Simulation summary

Within RPA+ on HSE06's orbitals, Ni migration by the interstitial mechanism in TiO2 (rutile, charge +2, unpaired electrons: 2) (remark: By the program's test, r2SCAN's top is a crossing of two electronic states, and not a smooth saddle; this method missed its lab check) is found to have a migration barrier (along [0 0 1]) of 0.88 eV. Within HSEsol, Ir7MoN16 [P1, triclinic] is found to have an energy of formation of 0.22 eV/atom. Within SevenNet-0 (machine-learned potential), the V_{Pt}⁰ defect (site 1 of 2) in Pt2Ni2Cu2Al9 [P3m1, trigonal] (vs. pure elements, 45 atoms/cell) is found to have a defect formation energy of 2.97 eV. Within r2SCAN+rVV10, CeY2In3Te6 [C2/m, monoclinic] is found to have a volume of 34.1 Å³/atom. AuLiIn2O4 [P-6m2] (at 4 GPa) was studied in HSE06, where its calculated band gap equals 0.96 eV. Sr2Bi2S7 [Imma, orthorhombic] was studied in HSE06, where its calculated band gap equals 0.00 eV. Within r2SCAN+U+rVV10, RbKMnCl4 [P21/m] is found to have a mean electron mass of 0.61 m_e. Within r2SCAN shifted to the HSE06 gap, KSrPuO4 [Cm, monoclinic] is found to have an onset of direct absorption at 1 per μm of 3.05 eV, a calculated onset above band gap of 0.24 eV, an onset of direct absorption at 10 per μm of 4.78 eV, a direct absorption at 589 nm of 0.00 per μm and an efficiency of an ideal solar cell 0.5 μm thick by direct absorption of 3.2 %. Within r2SCAN with HSE06 band edges, the V_{N} defect in wurtsalt ZnZrN2 [P3m1, trigonal] (Wyckoff position 1c at (2/3, 1/3, 0.19)) (remark: further charges may be stable) is found to have a zero phonon line (electron capture at charge +2) of 2.34 eV, a relaxation energy (electron capture at charge +2) of 0.66 eV, a mean phonon energy (electron capture at charge +2) of 33 meV, a lower bound on the Huang Rhys factor (electron capture at charge +2) of 20.2, a classical barrier to nonradiative capture (electron capture at charge +2) of 1.07 eV and an emission peak if radiative (electron capture at charge +2) of 1.68 eV. amorphous In13Ge49Te38 was studied in r2SCAN+rVV10 (remark: a learned potential made the glass), where its density equals 5.672 g/cm³, its Young's modulus equals 40.501 GPa, its mean coordination equals 3.413, its mean bond length equals 2.690 Å and its formation energy equals 0.000 eV/atom. Within r2SCAN, Sr2Ni2Cu15 [R-3m, rhombohedral] is found to have a states at the Fermi level of 0.39 per eV per atom. MnGa2Cl8 [Pc, monoclinic] was studied in r2SCAN+U+rVV10, where its bulk modulus equals 15 GPa. The Zn_{Te} defect in MgZnTe2 [I-42d, tetragonal] was studied in r2SCAN+rVV10 with HSE06 band edges, where its transition level above valence band (-1/-2) equals 2.51 eV and its transition level below conduction band (-1/-2) equals 0.28 eV. Within r2SCAN+rVV10, the 119Sn nuclear gamma resonance (NGR) spectrum of BiMnSn2Se5 [Cmc21, orthorhombic] is found to have a mean isomer shift against CaSnO3 or SnO2 of 3.25 mm/s. Within r2SCAN+rVV10 shifted to the HSE06 gap, C6H11N3 [C2/c, monoclinic] is found to have a refractive index at long wavelengths of 1.64, an electronic permittivity of 2.70, a refractive index at 589 nm of 1.66, a birefringence at long wavelengths of 0.090, a birefringence at 589 nm of 0.098 and a Abbe number of 45. Within r2SCAN+rVV10, Fr4K2BiSb [P-6m2] is found to have an energy above hull of 8 meV/atom, a density of 5.14 g/cm³ and a formation energy with spin-orbit coupling of -0.514 eV/atom. Mg4IrPt3 [P4/mmm, tetragonal] was studied in r2SCAN, where its unscreened plasma energy of free electrons equals 5.39 eV, its lowest plasmon equals 15.88 eV, its plasmonic quality −ε1/ε2 at 633 nm equals 0.84, its sunlight absorbed by an opaque piece equals 28 %, its daylight through a 10 nm film equals 29 % and its width of hyperbolic range equals 0.00 eV. Within PBEsol, Ti3MoRh2 [P4/mmm] is found to have a density of states within about 0.2 eV of the Fermi level of 0.692 states/eV per atom, a shear modulus (Hill average) of 58.65 GPa, a Young's modulus (Hill average) of 160.3 GPa, an elastic constant C11 of 274.3 GPa, an elastic constant C12 of 197.2 GPa and an elastic constant C13 of 130.8 GPa. Ba3In2(AsO4)4 [P21/c, monoclinic] was studied in r2SCAN shifted to the HSE06 gap, where its onset of direct absorption at 1 per μm equals 5.34 eV, its calculated onset above band gap equals 0.36 eV, its onset of direct absorption at 10 per μm equals 6.12 eV, its direct absorption at 589 nm equals 0.00 per μm and its efficiency of an ideal solar cell 0.5 μm thick by direct absorption equals 0.0 %. Within r2SCAN with HSE06 band edges, a film of YGa6 on SiGe (110) (remark: this method failed its lab check) is found to have an electron barrier of 0.60 eV and a hole barrier of 0.43 eV. Within PBEsol, In2Ga4O9(100) surface [C2/m, monoclinic] is found to have a surface energy of 0.49 J/m2. Within LDA, HfSn3S6Te2 [P3m1, trigonal] is found to have a density of states within about 0.4 eV of the Fermi level of 0.230 states/eV per atom. BaBeCl4 [Pnna, orthorhombic] was studied in r2SCAN+rVV10, where its volume equals 25.8 Å³/atom. Within HSE06, AgTe2S [Cm, monoclinic] is found to have a density of states within about 0.2 eV of the Fermi level of 0.269 states/eV per atom and a mean Fermi velocity of 5.444 10⁵ m/s.